DFT results

Compound  Space group  Theory  Remark  Formation energy from the elements [eV per atom]
Mg5Ag3  #140  r2SCAN meta-GGA  -  -0.16
MnGaSn  #139  r2SCAN meta-GGA  -  -0.08
AgIn4AlTe8  #111  PET-OMAD-S (machine-learned potential)  -  -0.27
Al7P2Bi3Sb2  R3m  r2SCAN meta-GGA  -  -0.20
Y2ZnIn  #38  MS2  doubtful: it includes the strain energy of another functional's geometry  -0.45
Ba2Ru2Cu4As3P2  #139  r2SCAN meta-GGA  -  -0.65
Cu5Te2Se2  #12  r2SCAN meta-GGA  -  -0.08
CsBi2Br7  #2  r2SCAN+rVV10  -  -1.10
Sr3CaBi2O9  #2  r2SCAN meta-GGA  -  -2.24
In2Ga3NAs4  #160  GGA-PBEsol  -  -0.15
Bi2InS4I  C2/m  r2SCAN+rVV10  -  -0.56
NaLiPuCl5  #15  r2SCAN+rVV10  -  -2.25